PBE gives Ir3Al3Si4 [Im-3m] a density of 8.19 g/cm³, a cohesive energy of 5.69 eV/atom and a states at Fermi level of 0.36 per eV per atom.
r2SCAN predicts that Ta3W5ReRu [P4mm] has a density of 18.03 g/cm³, an energy above competing phases of 41 meV/atom, a cohesive energy of 7.95 eV/atom and a states at Fermi level of 0.53 per eV per atom.
r2SCAN+rVV10 predicts that Mn7Ni16Si6 [Fm-3m] has a density of 7.29 g/cm³, an energy above competing phases of 45 meV/atom, a cohesive energy of 4.98 eV/atom and a states at Fermi level of 0.44 per eV per atom.
PBE gives MgMnNiGa [F-43m] a density of 6.09 g/cm³, an energy above competing phases of 169 meV/atom, a cohesive energy of 3.28 eV/atom and a states at Fermi level of 0.62 per eV per atom.
r2SCAN+rVV10 gives TlSbTeSe [Pm] a density of 7.04 g/cm³, an energy above competing phases of 13 meV/atom and a cohesive energy of 2.89 eV/atom.
r2SCAN+U predicts that MnBO3 [C2/c] has a density of 4.14 g/cm³ and an energy above competing phases of 0 meV/atom.
r2SCAN gives GdNiB4 [Cmmm] a density of 7.33 g/cm³, an energy above competing phases of 87 meV/atom, a cohesive energy of 6.10 eV/atom and a states at Fermi level of 0.31 per eV per atom.
r2SCAN predicts that RbSnI3 [Pnma] has a density of 4.33 g/cm³, an energy above competing phases of 8 meV/atom and a cohesive energy of 2.58 eV/atom.
r2SCAN+D4 predicts that tellurium monoiodide [C2/m] has a density of 5.12 g/cm³ and an energy above competing phases of 34 meV/atom. When it is measured, the density is 5.56 g/cm³ (β, single crystal, X-ray density, X-ray diffraction).
PBE predicts that Cs2MnSnS4 [I-4] has a density of 3.66 g/cm³, an energy above competing phases of 43 meV/atom and a cohesive energy of 3.45 eV/atom.
r2SCAN gives full-Heusler Co2MnSi a density of 7.66 g/cm³, a cohesive energy of 4.83 eV/atom and a states at Fermi level of 0.276 per eV per atom.
r2SCAN gives hexagonal Rb3Sb [P63/mmc] a density of 3.18 g/cm³, an energy above competing phases of -58 meV/atom and a cohesive energy of 1.71 eV/atom. Measurements on Rb3Sb (cubic) find a density of 3.64 g/cm³ (X-ray density).
r2SCAN gives RhHgCd [I4/mmm] a density of 10.97 g/cm³ and a states at Fermi level of 0.341 per eV per atom.
vdW-DF3-opt2 gives SbTe2 [P-3m1] a density of 6.52 g/cm³, an energy above competing phases of 54 meV/atom and a states at Fermi level of 0.61 per eV per atom.
r2SCAN+rVV10 gives Cs2ScInI6 [P-3m1] a density of 4.12 g/cm³, an energy above competing phases of 52 meV/atom and a cohesive energy of 3.09 eV/atom.
r2SCAN gives Cd2AsCl [P-4m2] a density of 4.83 g/cm³, an energy above competing phases of 39 meV/atom and a cohesive energy of 2.17 eV/atom.